Within HSE06, a F monovacancy (V_F) in BaGa(BO3)F2 in P63/m is found to have a transition level above valence band (+1/-1) of 5.12 eV and a transition level below conduction band (+1/-1) of 2.09 eV.
Within DD-RSH-CAM, interstitial Cu in cotunnite-type CaH2 in Pnma is found to have a transition level above valence band (+3/+2) of 0.24 eV, a transition level below conduction band (+3/+2) of 4.78 eV, a transition level above valence band (+2/+1) of 1.40 eV, a transition level below conduction band (+2/+1) of 3.62 eV, a transition level above valence band (+1/-1) of 4.24 eV and a transition level below conduction band (+1/-1) of 0.79 eV.
Within HSE06, a F-on-O substitution (F_O) in Zn2GaO2N in Cmc21 is found to have a transition level above valence band (+1/0) of 2.61 eV and a transition level below conduction band (+1/0) of 0.03 eV.
A Cd monovacancy (V_Cd) in CdGaPS in R3m was studied in HSE06 (remark: further charges may be stable), where its transition level above valence band (+2/0) equals 0.22 eV, its transition level below conduction band (+2/0) equals 1.90 eV, its transition level above valence band (0/-1) equals 0.40 eV, its transition level below conduction band (0/-1) equals 1.73 eV, its transition level above valence band (-1/-2) equals 1.04 eV and its transition level below conduction band (-1/-2) equals 1.09 eV.
Within DD-RSH-CAM, interstitial H in YBiO4 in P2/c is found to have a transition level above valence band (+1/0) of 3.03 eV and a transition level below conduction band (+1/0) of 0.01 eV.
Within DD-RSH-CAM, an interstitial H atom (H_i) in Ba4Sb6O19 in I23 is found to have a transition level above valence band (+1/0) of 4.23 eV and a transition level below conduction band (+1/0) of 0.05 eV.
Within DD-RSH-CAM, F on O's site in TeO2 in C2/c (remark: further charges may be stable) is found to have a transition level above valence band (+1/-1) of 3.38 eV and a transition level below conduction band (+1/-1) of 1.30 eV.
Within r2SCAN, a Nb-on-Ga substitution (Nb_Ga) in glassy InGaZnO (atomic ratio In:Ga:Zn:O = 14.3:14.3:14.3:57.1) (average over sites) (remark: the same calculation in HSE06 failed its lab check; a learned potential made the glass; only 2 of 6 sites gave a value) is found to have a transition level above valence band (+2/0) of 2.15 eV.
Within HSE06, Mg on La's site in BaLa2O4 in Fd-3m is found to have a transition level above valence band (+1/-1) of 1.23 eV and a transition level below conduction band (+1/-1) of 3.61 eV.
The La–O complex (La_Ca–O_F) in alpha-CaF2 was studied in HSE06 (remark: the host may rearrange around La_Ca–O_F(+2)), where its transition level above valence band (+2/+1) equals 1.64 eV and its transition level below conduction band (+2/+1) equals 7.81 eV.
An O monovacancy (V_O) in pyrochlore Lu2Sn2O7 (48f lattice site located at 0.41, 0.12, 0.12) was studied in DD-RSH-CAM (remark: further charges may be stable), where its transition level above valence band (+2/0) equals 3.43 eV and its transition level below conduction band (+2/0) equals 2.21 eV.
Within DD-RSH-CAM, Ge on Sb's site in Sr3Ga3SbSi2O14 in P321 (remark: further charges may be stable) is found to have a transition level above valence band (0/-1) of 2.85 eV and a transition level below conduction band (0/-1) of 4.74 eV.
Within r2SCAN with HSE06 band edges, La on Sr's site in Sr2In2O5 in C2/m is found to have a transition level above valence band (+1/0) of 3.01 eV and a transition level below conduction band (+1/0) of 0.02 eV.
A Mg-on-Li substitution (Mg_Li) in Li2PdO2 in Immm was studied in r2SCAN with HSE06 band edges (remark: further charges may be stable), where its transition level above valence band (+1/0) equals 2.12 eV and its transition level below conduction band (+1/0) equals 1.08 eV.
Within r2SCAN+rVV10 with HSE06 band edges, a F-on-O substitution (F_O) in S2I2O11 in P21/c (Wyck. 4e, frac. coords [0.08, 0.67, 0.68]) is found to have a transition level above valence band (+1/-1) of 2.82 eV and a transition level below conduction band (+1/-1) of 1.51 eV.
Hf on In's site next to Mg on In's site in bixbyite In2O3 in Ia-3 was studied in r2SCAN, where its transition level above valence band (+1/0) equals -0.06 eV.
Within HSE06, a Zr-on-Nd substitution (Zr_Nd) in alpha-NdB3O6 (remark: 4f levels left out) is found to have a transition level above valence band (+1/0) of 4.53 eV, a transition level below conduction band (+1/0) of 2.85 eV, a transition level above valence band (-2/-3) of 7.10 eV and a transition level below conduction band (-2/-3) of 0.29 eV.
Interstitial S in chalcostibite CuSbS2 in Pnma was studied in r2SCAN+rVV10 with HSE06 band edges, where its transition level above valence band (0/-2) equals 1.03 eV and its transition level below conduction band (0/-2) equals 0.59 eV.
The Mg–H complex (Mg_Si–H_i) in β-Si3N4 was studied in PBE0, where its transition level above valence band (0/-1) equals 1.08 eV and its transition level above valence band (-1/-3) equals 5.06 eV.
Within DD-RSH-CAM, Mg on Lu's site in Lu3Ga5O12 in Ia-3d (remark: further charges may be stable) is found to have a transition level above valence band (0/-1) of 2.09 eV and a transition level below conduction band (0/-1) of 4.56 eV.
Within DD-RSH-CAM, an O monovacancy (V_O) in LaAuO in P4/nmm (remark: The perfect crystal gains by a distortion that a defect or a carrier set off in another calculation, so it is probably unstable at 0 K, and these numbers are for the undistorted form) is found to have a transition level above valence band (+2/+1) of 0.33 eV, a transition level below conduction band (+2/+1) of 0.04 eV, a transition level above valence band (+1/0) of 0.36 eV and a transition level below conduction band (+1/0) of 0.00 eV.
Within HSE06, the Cu self-interstitial (Cu_i) in Na2CuH3 in Cmce is found to have a transition level above valence band (+1/-1) of 2.81 eV and a transition level below conduction band (+1/-1) of 0.84 eV.
Within HSE06, an interstitial H atom (H_i) in diamond (C) is found to have a transition level above valence band (+1/0) of 1.54 eV, a transition level below conduction band (+1/0) of 3.77 eV, a transition level above valence band (0/-1) of 3.93 eV and a transition level below conduction band (0/-1) of 1.38 eV.
The Hf–H complex (Hf_La–H_i) in A-La2O3 was studied in HSE06 (remark: a level of Hf_La–H_i(-1) may be missing; a level of Hf_La–H_i(-2) may be missing), where its transition level above valence band (-1/-2) equals 5.15 eV and its transition level below conduction band (-1/-2) equals 0.16 eV.